hybrid DFT (HSE06) gives a pair made of H in an interstitial position and a N-for-O substitution in m-ZrO2 (remark: N_O–H_i(+6) may not be converged) a binding energy (positive if they attract) (N_O(+5) + H_i(+1) → N_O–H_i(+6)) of -0.58 eV. hybrid DFT (HSE06) predicts that a pair made of a Ti-for-Hf substitution and a Sr-for-Hf substitution in polar orthorhombic HfO2 (space group No. 29) (remark: the host may rearrange around Sr_Hf–Ti_Hf(0)) has a binding energy (positive if they attract) (between neutral defects) of 0.73 eV. DFT (r2SCAN) predicts that a pair made of F in an interstitial position and As at a substitutional site in c-Si has a binding energy (positive if they attract) (As_Si(+1) + F_i(+1) → As_Si–F_i(+2)) of -0.31 eV and a binding energy (positive if they attract) (As_Si(+1) + F_i(-1) → As_Si–F_i(0)) of 0.76 eV. PBE0 gives Al on Zn's site next to Si on Zn's site in wurtzite ZnO (space group P63mc) a binding energy (positive if they attract) (Al_Zn(+1) + Si_Zn(+2) → Al_Zn–Si_Zn(+3)) of -1.16 eV.